DFT results

crystal & space group & system & functional & result & experiment \\
\hline
YSc$_{4}$Ir$_{5}$ & P4/mmm, No. 123 & neutral Sc antisite on the Y site (Sc$_{\mathrm{Y}}$), calculated in a cell of 40 atoms & HSE & calculated gap between the highest occupied and lowest unoccupied levels 0.000 eV & - \\
LiBH$_{4}$·H$_{2}$O & P2$_{1}$/c, No. 14 & (001) facet, top layer O, then H, from the bulk band edges & r²SCAN+rVV10 & valence band maximum below the vacuum level 7.9 eV & - \\
Ra$_{2}$Cu$_{2}$AmNbO$_{8}$ & P4/mmm, No. 123 & - & r²SCAN & E$_{form}$ -2.5 eV atom⁻¹ & - \\
Y$_{2}$Al$_{3}$Sn$_{4}$ & Cmce, No. 64 & - & r²SCAN & G 28.7 GPa; elastic modulus (E) 75.2 GPa; Poisson ratio (ν) 0.31; mass density 5.78 g/cm³; K 66.0 GPa; A$_{U}$ 0.45 & - \\
La$_{3}$RhIr$_{2}$Sn$_{3}$ & P$\bar{6}$2m, No. 189 & - & r²SCAN & zz component of the La electric-field-gradient tensor in its principal axis system -9.54 ×10²¹ V/m²; EFG asymmetry parameter η at the La site 0.71; La quadrupolar coupling magnitude 47.5 MHz; maximum lanthanum nuclear quadrupole resonance (NQR) frequency 9.64 MHz; EFG asymmetry parameter η at the Rh site 0.00 & - \\
Hf$_{3}$InC$_{2}$ MAX phase & - & (20$\bar{2}$1) facet & r²SCAN & surface energy 2.1 J/m2 & - \\
antifluorite dipotassium monosulfide & - & - & r²SCAN0 & lattice parameter a 7.396 Å & a = 7.391 Å (antifluorite) \\
Ti$_{2}$NbAuC & P4/mmm, No. 123 & - & r²SCAN & magnetization M 0.2 Bohr magnetons per atom & - \\
manganic oxide (Mn$_{2}$O$_{3}$) & R$\bar{3}$, No. 148 & - & r²SCAN+U & formation energy relative to the convex hull 29 meV/atom; mass density 5.11 g/cm³ & Mn2O3 (phase not stated): density 4.8 g/cm³ \\
InGa$_{3}$P$_{3}$As & Amm2, No. 38 & - & PBEsol+D3 & volume 22 Å³ per atom & - \\
C4H4Li2O6 & C2221 & - & r²SCAN+rVV10 & zz component of the Li electric-field-gradient tensor in its principal axis system -0.102 ×10²¹ V/m²; EFG asymmetry parameter η at the Li site 0.84; Li quadrupolar coupling magnitude 0.098 MHz; maximum lithium nuclear quadrupole resonance (NQR) frequency 0.055 MHz & - \\
LaRhSi2 & R-3m & - & PBEsol+SOC & calculated bandgap 0.0 eV & LaRhSi2 (oC16 (CeNiSi2 type), Cmcm): band gap 0 eV (a metal, no gap) \\
HfCo5Al4 & P4/mmm & - & r²SCAN & Hf-5d N(E$_{F}$) per eV per Hf atom 0.48; Co-3d N(E$_{F}$) per eV per Co atom 0.29; Al-3p N(E$_{F}$) per eV per Al atom 0.096 & - \\
YCuMgSe$_{3}$ & P2$_{1}$/m, No. 11 & - & r²SCAN shifted to the HSE06 gap & calculated optical absorption onset relative to E$_{g}$ 0.53 eV; direct absorption onset at α = 10 μm⁻¹ 3.21 eV; α at 589 nm (direct transitions only) 1.0 per μm; ideal solar cell efficiency η (thickness L = 0.5 μm, direct absorption) 20.9 % & - \\
ZnFe$_{2}$O$_{4}$(100)/Si(100) & - & - & r²SCAN+rVV10 with HSE06 band edges & valence-band edge of ZnFe$_{2}$O$_{4}$ above that of Si -1.67 eV; conduction-band edge of ZnFe$_{2}$O$_{4}$ above that of Si 0.105 eV & - \\
B$_{4}$NP$_{2}$As & P3m1, No. 156 & 10 GPa & optB88-vdW & volume 10 Å³ per atom & - \\